RhLiRbCl6 (C2) was studied in r²SCAN+rVV10, where its E_f equals -1.38 eV atom⁻¹.
Within r²SCAN+rVV10, Th3As4 (I-43d) is found to have an E_f of -1.57 eV atom⁻¹.
Within r²SCAN+rVV10, ThAlCsTe4 (P21/m) is found to have an E_f of -1.17 eV atom⁻¹.
Within RPA@r²SCAN, Co2IrSi3 (P4/mmm) is found to have an E_f of -0.21 eV atom⁻¹.
CrMo2W6 (Fmmm) was studied in DFT-r2SCAN, where its E_f equals 0.07 eV atom⁻¹.
Zr12HfMg3 (P4/mmm) was studied in DFT-r2SCAN, where its E_f equals 0.04 eV atom⁻¹.
In6AsSb5 (Pmm2) was studied in PET-MAD-S 1.6 (machine-learned potential), where its E_f equals -0.25 eV atom⁻¹.
Within DFT-r2SCAN, Cs2SiCl4Br2 (I4/mmm) is found to have an E_f of -1.70 eV atom⁻¹.
ZnPbCdMgSe4 (I-4) was studied in DFT-HSE06, where its E_f equals -0.83 eV atom⁻¹.
SnCuPdAg (I-4m2) was studied in DFT-PBEsol, where its E_f equals -0.18 eV atom⁻¹.
Within DFT-r2SCAN, LiAg2Sb (P63/mmc) is found to have an E_f of -0.19 eV atom⁻¹.
Within DFT-r2SCAN, AlZnCu2La (I-4m2) is found to have an E_f of -0.31 eV atom⁻¹.
Within r²SCAN+D3(BJ), CdAuNaSiS2Se2 (P1) is found to have an E_f of -0.70 eV atom⁻¹.
Within r²SCAN+rVV10, TlHoTe2 (R-3m) is found to have an E_f of -1.23 eV atom⁻¹.
Within SevenNet-l3i5 (machine-learned potential), CsMg4SbBi2 (P4/mmm) is found to have an E_f of -0.37 eV atom⁻¹.
Al4Ga3InN2Sb6 (Cm) was studied in optB88-vdW (remark: doubtful: it includes the strain energy of another functional's geometry), where its E_f equals -0.06 eV atom⁻¹.